First-principles data

compound & space group & functional & remark & result & measured \\
\hline
orthorhombic tin selenide & Cmcm, orthorhombic & r2SCAN+rVV10 & - & volumetric mass density 6.02 g/cm³; formation energy with respect to competing phases 37 meV atom⁻¹; crystal binding energy relative to isolated atoms 3.53 eV atom⁻¹ & SnSe (Pnma): density 6.179 g/cm³, cohesive energy 619 kJ/mol (heats of formation) \\
(SiO₂)₀.₄₆₄(Al₂O₃)₀.₂₂₅(B₂O₃)₀.₂₂₅(ZrO₂)₀.₀₈₇ glass & - & r2SCAN+rVV10 & a learned potential made the glass & gravimetric density 2.547 g/cm³; Young's modulus of elasticity 66.424 GPa; average cation coordination number 3.911; average bond length 1.656 angstrom; formation energy relative to the pure elements -2.917 eV atom⁻¹ & - \\
hafnium germanate (001) with a potassium chloride (100) overlayer & - & r2SCAN+rVV10 with HSE06 band edges & - & valence band offset of KCl with respect to HfGeO₄ 0.799 eV; conduction band offset of KCl with respect to HfGeO₄ 1.15 eV & - \\
monoclinic calcium pyrotantalate & C2/m, monoclinic & r2SCAN & - & hole band mass in a direction inclined at 38° to [001] 1.4 m₀; m* of holes at 38° from the normal to (100) 2.7 m₀; m_h* along b 5.9 m₀ & - \\
rhombohedral PdTi₄Se₈ & R3̄m, rhombohedral & r2SCAN & metallic, and in good metals electrons carry most of the heat & B/G 4.13; P-wave velocity V_P 3.48 km/s; v_t 1.49 km/s; v_m 1.68 km/s; characteristic Debye temperature Θ 178 K; theoretical minimum κ_L 0.46 W/m-K & - \\
monoclinic RbNaZnSe₂ & C2/c, monoclinic & r2SCAN & - & ΔE_f -1.16 eV atom⁻¹ & - \\
trigonal RbK₂GdNb₂O₈ & P3̄m1, trigonal & r2SCAN & - & N_v at 300 K 1.3e+21 cm⁻³; valence-band separation E_v1 − E_v2 within the VBM spin channel 0.00 eV; energy separation between the spin-up and spin-down valence-band maxima 0.00 eV & - \\
In2Te3 & Cc & HSE06 with spin–orbit coupling & - & relaxation-time-normalized electrical conductivity of the undoped crystal at 600 K 0.00012 ×10¹⁸ per Ω m s; relaxation-time-normalized electrical conductivity of the undoped crystal at 900 K 0.0060 ×10¹⁸ per Ω m s & - \\